Simulation summary

DFT-r2SCAN gives Ge5S2Se2Te (R3m) a directional harmonic mean hole mass ⟨1/m<sub>h</sub>*⟩⁻¹ of 0.465 m0.

r2SCAN+rVV10 gives Br<sub>8</sub>Ge<sub>3</sub>In<sub>2</sub> (C2/m, #12) a cell volume per atom of 32.8 Å³ per atom.

DFT-r2SCAN predicts that CoNi4Ag3 (P4mm) has a density of states within about 0.2 eV of the Fermi energy of 0.787 states/eV per atom, a spin polarization around the Fermi energy of -59.49 % and a largest local spin magnetic moment μ<sub>spin</sub> of 2.037 μ_B.

a dielectric-dependent hybrid + SOC predicts that the junction between β-Al<sub>0.25</sub>In<sub>0.25</sub>Ga<sub>1.5</sub>O<sub>3</sub> and β-AlGa<sub>0.5</sub>In<sub>0.5</sub>O<sub>3</sub> on β-Ga<sub>2</sub>O<sub>3</sub>(010) (remark: this method failed a lab check: barrier for holes) has a valence band offset ΔE<sub>v</sub> (positive if lower in the second layer) of 0.0777 eV.

DFT (LDA) gives a sheet of In3GaTe4 (+1.5% uniaxial strain along a shortest lattice vector) an EA of 4.50 eV.

r2SCAN+U predicts that a randomly mixed alloy of CaSc<sub>0.25</sub>V<sub>1.75</sub>O<sub>4</sub> (P2<sub>1</sub>/c, #14) has a cell volume per atom of 10.7 Å³ per atom.

HSE06+D3 predicts that ordered CuGa<sub>0.5</sub>Al<sub>0.5</sub>Te<sub>2</sub> (I-4, #82) has a cell volume per atom of 26.3 Å³ per atom.

DFT-PBEsol gives Cd<sub>3</sub>Se<sub>2</sub>Te (Imm2, #44) a minimum optical phonon frequency ω<sub>min</sub> at the Γ point (imaginary modes negative) of 36.72 1/cm.

DFT-r2SCAN gives Cu<sub>2</sub>Zn<sub>3</sub>Zr (P6/mmm, #191) a V<sub>zz</sub>(Zr) of 3.99 ×10²¹ V/m², an asymmetry parameter of the electric field gradient at Zr of 0.00, a magnitude of the Zr quadrupole coupling constant of 17.0 MHz, a max. NQR freq. (Zr) of 5.09 MHz, a V<sub>zz</sub>(Cu) of -3.02 ×10²¹ V/m² and an asymmetry parameter of the electric field gradient at Cu of 0.00.

r2SCAN+rVV10 gives In<sub>10</sub>IrS<sub>10</sub> (Pbam, #55) a nearest-neighbour In–S distance of 2.41 Å and a nearest-neighbour In–Ir distance of 2.57 Å.

DFT-r2SCAN gives MgNb2Ru5B2 (P4/mbm) an average interband contribution to Im(ε) in the 800–2500 nm range of 29.

r2SCAN+U predicts that As<sub>2</sub>CaO<sub>7</sub>V (P2<sub>1</sub>/c, #14) has a Bader volume averaged over Ca sites of 12.7 Å^3, a Bader volume averaged over V sites of 8.0 Å^3, a Bader volume averaged over As sites of 12.3 Å^3 and a Bader volume averaged over O sites of 15.4 Å^3.

DFT-HSE06 predicts that Mg8SeSTe6 (Pm) has a minimum optical phonon frequency ω<sub>min</sub> at the Γ point (imaginary modes negative) of 43.35 1/cm.

r2SCAN+rVV10 predicts that a-Ge-Sb-Te (34 at.% Sb and 30 at.% Te, balance Ge) (remark: a learned potential made the glass) has a mass density (ρ) of 5.750 g/cm³, a Young's modulus (Y) of 35.000 GPa, a CN_avg of 3.183, an average bond length of 2.727 Å and an energy of formation from the elements of 0.098 eV atom⁻¹.

rMGGAC predicts that AgAlO2 (P63/mmc) (+1.2% shear strain between [11-20] and [1-100]) has an electron band mass of 0.53 m0.

PET-MAD-S 1.6+D3(BJ) (machine-learned potential) gives BiSbSe4 (P-1) a bulk modulus K of 24 GPa.

HSE06+D3 predicts that a sheet of InSbS (Cm) (1 layer) has a cleavage energy E<sub>cl</sub> of 0.51 J m-2.

DFT-PBE predicts that zinc-blende SeZn has a formation energy per atom of -0.71 eV atom⁻¹. Measurements on it find a formation enthalpy of -163.2 kJ/mol (298 K).

DFT-r2SCAN gives pentlandite-type Co<sub>8</sub>RhS<sub>8</sub> (remark: metallic, and in good metals electrons carry most of the heat) a Pugh ratio (K/G) of 1.64, a v<sub>l</sub> of 6.03 km s⁻¹, a transverse elastic wave velocity v<sub>t</sub> of 3.50 km s⁻¹, an average sound velocity of 3.88 km s⁻¹, a θ<sub>D</sub> of 480 K and a minimum lattice thermal conductivity of 1.2 W/m·K.

r2SCAN+rVV10 predicts that KGdSe4 (P4/nbm) has an E<sub>hull</sub> of 0.0 meV atom⁻¹, a cohesive energy (E<sub>coh</sub>) of 4.03 eV atom⁻¹ and a calculated density of 5.30 g/cm³.

DFT-r2SCAN gives MnFe5Ge3 (P-31m) a V<sub>zz</sub>(Ge) of 4.59 ×10²¹ V/m², an asymmetry parameter of the electric field gradient at Ge of 0.69, a magnitude of the Ge quadrupole coupling constant of 21.7 MHz and a max. NQR freq. (Ge) of 3.48 MHz.

DFT-r2SCAN gives phosphorus incorporated on the indium site in a-In<sub>2</sub>O<sub>3</sub> (mean over sites, Fermi level at the valence band's top, against black P and tetragonal In) (remark: the same calculation in HSE06 failed its lab check; a learned potential made the glass) a formation energy in charge state +2 of -4.78 eV.

HSE06 + SOC gives the junction between AlN and Ga<sub>0.75</sub>Al<sub>0.25</sub>N on GaN(0001) a conduction band offset ΔE<sub>c</sub> (positive if lower in the first layer) of -1.09 eV, a calculated energy gap of the first layer of 5.08 eV and a calculated energy gap of the second layer of 3.68 eV.

r2SCAN+rVV10 with HSE06 band edges predicts that a cubic Ca<sub>3</sub>SnO(110)/tetragonal HgCdTe<sub>2</sub>(100) [zincblende (110)] junction has a valence band offset ΔE<sub>v</sub> (positive if lower in the substrate) of 1.47 eV and a conduction band offset ΔE<sub>c</sub> (positive if lower in the substrate) of 1.28 eV.